Simulation summary

orthorhombic MnPd2 (#71) was studied in r²SCAN, where its net moment equals 0.00 μB per formula unit.

orthorhombic Ga2AlN3 (#36) was studied in r²SCAN+D4, where its magnetic moment equals 0.00 μB/formula unit.

monoclinic VB2O4 (#15) was studied in r²SCAN+U, where its magnetic moment equals 0.00 μB/formula unit.

Within revPBE+D3, MnPS3 (C2/m) (remark: D3 may have made this false; in its own antiferromagnetic order) is found to have a total spin moment of 0.00 μB per formula unit.

Within r²SCAN, cubic Mg4Se3S (#221) is found to have a net magnetic moment of 0.00 μB/formula unit.

rhombohedral Cr2Si9C9P4 (#160) was studied in r²SCAN, where its net moment equals 0.00 μB per formula unit.

Within r²SCAN+rVV10, monoclinic BaCaI4 (#13) is found to have a total spin moment of 0.00 μB per formula unit.

Within r²SCAN+rVV10, orthorhombic LuCoGa (#62) is found to have a total spin moment of 0.00 μB per formula unit.

Within r²SCAN, tetragonal Nb5Se4 (#87) is found to have a total spin moment per formula unit of 0.00 μB.

Within r²SCAN+rVV10, rhombohedral KTl2RuBr6 (#148) is found to have a magnetic moment of 0.00 μB per formula unit.

Within HSE06+D3, trigonal Pb3Br2F4 (#164) is found to have a total spin moment per formula unit of 0.00 μB.

rhombohedral Na4Pb2Si3O12 (#167) was studied in r²SCAN, where its magnetic moment equals 0.00 μB per formula unit.